DFT results

Task: estimate the DFT (PBEsol) result for cubic MnAl12 intermetallic (space group #204) (at 10 GPa).
Answer: mean density of states in a window of roughly ±0.4 eV centred on E_F 0.260 states/eV per atom

Q: What does r2SCAN+rVV10 give for LiCl (001) covered by Ru (0001)?
A: The interface distance d_int is 2.75 Å.

Q: What does r2SCAN+U give for orthorhombic V2MnSbO8 (space group #65)?
A: The B/G is 2.40, the longitudinal wave velocity is 8.14 km s⁻¹, the sound velocity v_T (shear mode) is 4.22 km s⁻¹, the average acoustic velocity is 4.72 km s⁻¹, the T_D is 645 K and the κ_L,min is 1.9 W/(m K).

Task: estimate the DFT (r2SCAN) result for tetragonal ZnAg2GeS4 (space group #111).
Answer: magnetization M 0.00 μ_B/atom